NbRhP [Pnma], (2 1 0) facet
functional: r2SCAN
remark: on (210), with the saddle 0.21 eV below the gas
ΔE‡_diss from H2(g) (r²SCAN): 0 eV